First-principles data

At the r2SCAN meta-GGA level, K2ZrO3 [Pnma] shows a ρ of 3.38 g/cm^3, an energy relative to competing phases of 6 meV atom⁻¹ and an E_coh per atom of 5.33 eV per atom. As measured, it has a density of 3.3 g/cm³ (single crystal, X-ray density, X-ray diffraction).